First-principles data

r2SCAN+U predicts that CaVF4 (C2/c, monoclinic) has an effective density of states at the valence band edge at 300 K of 1.8e+21 cm⁻³ and a separation of the two highest valence bands in the VBM spin channel of 0.00 eV.
r2SCAN+rVV10 and r2SCAN gives Hg2BeTe3 (Cmc21, orthorhombic) a main Raman peak position of 72 cm^-1, an area fraction of the most intense Raman line in per cent of 22, a scattering efficiency of the most intense Raman band of 5800 ×10⁻⁹ per cm per sr, a Raman scattering efficiency dS/dΩ summed over all modes of 26000 ×10⁻⁹ per cm per sr and an average electronic dielectric constant of 10.25.